First-principles data

PET-MAD-S 1.6 (machine-learned potential) run on cubic TiBaO3 in Pm-3m, #221 finished: conventional cell volume = 63.71 Å³, number of atoms in the cell = 5
r²SCAN+rVV10 run on YAg2 in I4/mmm finished: conventional cell volume = 125.2 Å³, number of atoms in the cell = 6